{"compound": "AuPdCs₂Br₆", "space_group": "#139", "method": "r2SCAN+rVV10", "light transmittance τ_v of a 10 nm layer [%]": 75, "spectral width of the hyperbolic regime [eV]": 0.33, "mean ε2 over 800–2500 nm (interband only, no Drude term)": 7.0}
{"compound": "IrCo₃Sb₄S₄", "space_group": "#146", "method": "hybrid DFT (HSE06)", "theoretical minimum direct band gap [eV]": 1.73}